DFT results

Compound & Space group & System & Method & Remark & Result \\
\hline
HSbS$_2$ & C2/m & biaxially strained by +2.4% in the (010) plane, cell otherwise fixed & HSE06+D3(BJ) & - & lowest optical phonon at the zone centre (negative if imaginary) -51.50 cm⁻¹ \\
Cd$_2$HgMgSe$_4$ & Pmm2 & - & MACE-MPA-0 (machine-learned potential) & - & lowest optical phonon at the zone centre (negative if imaginary) 25.84 cm⁻¹ \\
Cu$_2$HgSnSTe$_3$ & Cm & at p = 4.5 GPa & PET-OMat-S (machine-learned potential) & - & lowest optical phonon at the zone centre (negative if imaginary) 36.41 cm⁻¹ \\
Li$_2$N$_3$Br & P4/mbm & - & PET-OMat-S (machine-learned potential) & - & lowest optical phonon at the zone centre (negative if imaginary) -134.8 cm⁻¹ \\
In$_4$Co$_4$BiSb$_3$ & P$\bar{4}$3m & - & r2SCAN & - & lowest optical phonon at the zone centre (negative if imaginary) 61.26 cm⁻¹ \\
GeS$_2$ & P3$_1$21 & biaxial ε$_∥$ = +0.75%, (0001) plane & PBEsol & - & lowest optical phonon at the zone centre (negative if imaginary) 45.11 cm⁻¹ \\
MnFe$_5$Co$_6$ & Cmmm & - & PBEsol & doubtful & lowest optical phonon at the zone centre (negative if imaginary) 141.2 cm⁻¹ \\
In2SnTeO8 & Cmmm & - & PBEsol & - & lowest optical phonon at the zone centre (negative if imaginary) 78.72 cm⁻¹ \\
CdSnCl$_6$ & R$\bar{3}$ & - & SevenNet-l3i5 (machine-learned potential) & - & lowest optical phonon at the zone centre (negative if imaginary) 51.70 cm⁻¹ \\
LaNi2P2 & I4/mmm & - & PBEsol & - & lowest optical phonon at the zone centre (negative if imaginary) 97.99 cm⁻¹ \\
Ba$_2$Ca$_2$IBr$_7$ & Cm & in the unit cell of Sr$_2$Ca$_2$IBr$_7$ & PET-OMat-S+D3(BJ) (machine-learned potential) & - & lowest optical phonon at the zone centre (negative if imaginary) 18.54 cm⁻¹ \\
Nb$_5$Ga & P2/m & +0.75% strain applied along the [100] axis & MACE-MPA-0 (machine-learned potential) & - & lowest optical phonon at the zone centre (negative if imaginary) 87.50 cm⁻¹ \\
Lu3AgGa2 & P4/mmm & - & PBEsol & - & lowest optical phonon at the zone centre (negative if imaginary) 63.30 cm⁻¹ \\
ZrGeO$_4$ & Cmmm & biaxial ε$_∥$ = +1.5%, (001) plane & PBEsol & - & lowest optical phonon at the zone centre (negative if imaginary) 141.2 cm⁻¹; mean electronic relative permittivity 4.994; long-wavelength refractive index (mean over directions) 2.235 \\
SnGe & P3m1 & - & GFN1-xTB (tight binding) & - & lowest optical phonon at the zone centre (negative if imaginary) 22.07 cm⁻¹ \\
InB$_4$N$_2$As$_3$ & R3m & - & PET-OMat-S (machine-learned potential) & - & lowest optical phonon at the zone centre (negative if imaginary) 39.80 cm⁻¹ \\
In$_2$B$_4$As$_3$N$_3$ & P3m1 & - & PET-OMAD-S (machine-learned potential) & - & lowest optical phonon at the zone centre (negative if imaginary) -35.66 cm⁻¹ \\
Pb$_2$SeTe & R$\bar{3}$m & biaxial ε$_∥$ = +3%, (0001) plane & CHGNet 0.3.0 (machine-learned potential) & - & lowest optical phonon at the zone centre (negative if imaginary) 13.98 cm⁻¹ \\
Ni2Cu2Al & I4/mmm & +2% biaxial strain in the (001) plane, other dimensions held & r2SCAN & - & lowest optical phonon at the zone centre (negative if imaginary) 154.5 cm⁻¹ \\
PdAl$_2$ & Fm$\bar{3}$m & - & MACE-MPA-0 (machine-learned potential) & - & lowest optical phonon at the zone centre (negative if imaginary) 224.5 cm⁻¹ \\
Rb$_2$BaThS$_4$ & P2/m & in the unit cell of Rb$_2$BaThSe$_4$ & r2SCAN & - & lowest optical phonon at the zone centre (negative if imaginary) 26.04 cm⁻¹; mean electronic relative permittivity 3.886; long-wavelength refractive index (mean over directions) 1.971 \\
Tl$_2$Al$_2$SeTe$_3$ & P3m1 & - & rVV10 & - & lowest optical phonon at the zone centre (negative if imaginary) 15.64 cm⁻¹ \\
In3GaSe4 & R3m & -0.8% uniaxial strain along [11-20] & MACE-MPA-0+D3(BJ) (machine-learned potential) & - & lowest optical phonon at the zone centre (negative if imaginary) 17.70 cm⁻¹ \\
Cs$_2$Al$_2$As$_2$S & C2/m & at p = 4 GPa & PBEsol & - & lowest optical phonon at the zone centre (negative if imaginary) 55.22 cm⁻¹ \\
CaWF6 & Fm-3m & - & PBEsol & - & lowest optical phonon at the zone centre (negative if imaginary) 40.01 cm⁻¹ \\
Hf5Ga2C3 & R-3m & at 12 GPa & PBEsol & - & lowest optical phonon at the zone centre (negative if imaginary) 53.83 cm⁻¹ \\
HfTi$_2$Ag$_3$ & P4/mmm & - & HSE06 & - & lowest optical phonon at the zone centre (negative if imaginary) 61.15 cm⁻¹ \\
rock-salt InTe & - & biaxial ε$_∥$ = -2.4%, (111) plane & HSE06 & doubtful: the k-mesh, or the interpolation on it, may be too coarse & lowest optical phonon at the zone centre (negative if imaginary) 79.19 cm⁻¹ \\
Sn2As2Te5 & P-3m1 & -1% biaxial strain in the (0001) plane & rVV10 & doubtful & lowest optical phonon at the zone centre (negative if imaginary) -26.19 cm⁻¹ \\
La2NiAg & P4/mmm & - & PBEsol & - & lowest optical phonon at the zone centre (negative if imaginary) 51.21 cm⁻¹ \\
CaIn2PbCl6 & R3 & - & PBEsol & - & lowest optical phonon at the zone centre (negative if imaginary) 43.70 cm⁻¹; mean electronic relative permittivity 3.891; long-wavelength refractive index (mean over directions) 1.973 \\
SnZn$_4$Se$_5$ & Imm2 & biaxial ε$_∥$ = +0.5%, (001) plane & r2SCAN & - & lowest optical phonon at the zone centre (negative if imaginary) 24.23 cm⁻¹; mean electronic relative permittivity 7.407; long-wavelength refractive index (mean over directions) 2.722 \\